DFT results

With r2SCAN meta-GGA, we obtain for GaAl₂N₃ in Cm a static dielectric constant κ of 8.7.
Calculations on Mg₅MnSe₆ in C2/m with r2SCAN and PBEsol+U yield a static dielectric constant κ of 19.5.
Calculations on Gd2HfO5 in Pnma with r2SCAN and HSE06 yield a static dielectric constant κ of 14.2.
Calculations on SrVF₅ in C2/c with r2SCAN+U and HSE06 yield a static dielectric constant κ of 5.9.